NbV2Sn in P4/mmm by r²SCAN => permittivity at 633 nm (ε1) 8.5, permittivity at 633 nm (ε2) 29
Sr2ScPd4Ge3 in P-4m2 by r²SCAN => permittivity at 633 nm (ε1) -5.5, permittivity at 633 nm (ε2) 11
Y2IrGa3 in P6_3/mmc by r²SCAN => permittivity at 633 nm (ε1) 12, permittivity at 633 nm (ε2) 20
La2AgAu4Ga3 in P-4m2 by r²SCAN => permittivity at 633 nm (ε1) -8.4, permittivity at 633 nm (ε2) 15
TaNb12Bi3 in Pmmm by r²SCAN => permittivity at 633 nm (ε1) 0.32, permittivity at 633 nm (ε2) 29
ScCoNiIn in F-43m by r²SCAN => permittivity at 633 nm (ε1) 2.9, permittivity at 633 nm (ε2) 18
Ca5Ag2Sn5 in C2/m by r²SCAN => permittivity at 633 nm (ε1) 7.7, permittivity at 633 nm (ε2) 15
SrNiSn3 in Pmn21 by r²SCAN => permittivity at 633 nm (ε1) -3.8, permittivity at 633 nm (ε2) 28
NiZn2 in Pnma by r²SCAN => permittivity at 633 nm (ε1) -7.9, permittivity at 633 nm (ε2) 15
LiRh2Ge in Fm-3m by r²SCAN => permittivity at 633 nm (ε1) 0.39, permittivity at 633 nm (ε2) 16
Nb4InB2S in P-6m2 by r²SCAN => permittivity at 633 nm (ε1) 7.2, permittivity at 633 nm (ε2) 19
Sc4Ni2Ir in R-3m by r²SCAN => permittivity at 633 nm (ε1) -0.50, permittivity at 633 nm (ε2) 12
Mg2Ni3In2 in R-3m by r²SCAN => permittivity at 633 nm (ε1) -7.1, permittivity at 633 nm (ε2) 12
SnTe in Pm-3m by r²SCAN+rVV10 => permittivity at 633 nm (ε1) 14, permittivity at 633 nm (ε2) 16
VMoIrSi in F-43m by r²SCAN => permittivity at 633 nm (ε1) 32, permittivity at 633 nm (ε2) 38
PrAsS in Pnma by r²SCAN => permittivity at 633 nm (ε1) 11, permittivity at 633 nm (ε2) 11
Sr2NiCu3Ge4 in P-4m2 by r²SCAN => permittivity at 633 nm (ε1) -8.3, permittivity at 633 nm (ε2) 9.0
BaIn6Bi2 in P4/mmm by r²SCAN+rVV10 => permittivity at 633 nm (ε1) -23, permittivity at 633 nm (ε2) 28
Sr2HgBiP in P2_1/m by r²SCAN+rVV10 => permittivity at 633 nm (ε1) 14, permittivity at 633 nm (ε2) 13
TiNbNi2 in P4/mmm by r²SCAN => permittivity at 633 nm (ε1) -2.5, permittivity at 633 nm (ε2) 14
La2ScAu3Ge4 in P-4m2 by r²SCAN => permittivity at 633 nm (ε1) 7.3, permittivity at 633 nm (ε2) 21
Sn3AsTe2 in I4/mmm by r²SCAN+rVV10 => permittivity at 633 nm (ε1) -21, permittivity at 633 nm (ε2) 48
Sc5Mg2Ir2Pd in P4/mbm by r²SCAN => permittivity at 633 nm (ε1) -5.0, permittivity at 633 nm (ε2) 15
Mg2RhGa in P6_3/mmc by r²SCAN => permittivity at 633 nm (ε1) -1.1, permittivity at 633 nm (ε2) 12